Calculated properties

Compound; Space group; System; Method; Remark; Formation enthalpy [eV per atom]
trirutile cobalt(II) antimonate; -; -; r2SCAN+D3; -; -1.55
CaAuSn2; Cmcm; -; r2SCAN; -; -0.49
CsTlCoBr4; P21/m; -; r2SCAN+U+rVV10; -; -1.18
GaAlY₂N₄; No. 12; -; LDA; doubtful: it includes the strain energy of another functional's geometry; -1.37
NaH₃SSe; No. 12; -; r2SCAN+rVV10; -; -0.39
Pd₂YBa; No. 123; -; r2SCAN; -; -0.72
WNb2Al9; Fmmm; -; r2SCAN; -; -0.37
Ga3Al2As4Sb; R3m; -; AM05; doubtful: it includes the strain energy of another functional's geometry; -0.30
sodium tetrachloroiodate; No. 15; -; r2SCAN+rVV10; -; -0.93
TiSrN₂; No. 129; -; r2SCAN; -; -1.61
Ga₂AuZr; No. 123; -; PBEsol; -; -0.59
PdNiCuTa; No. 11; 1 + 1 superlattice; PET-OMat-S (machine-learned potential); -; -0.24
AmCs₄F₁₀; No. 12; -; r2SCAN; -; -2.88
Co₂MoTa; No. 65; -; RPA@r2SCAN; doubtful: it includes the strain energy of another functional's geometry; 0.04
Sr₃AsCl₃; No. 221; -; r2SCAN+rVV10; -; -2.39
Zn₄HfZr₃; No. 123; -; r2SCAN; -; -0.30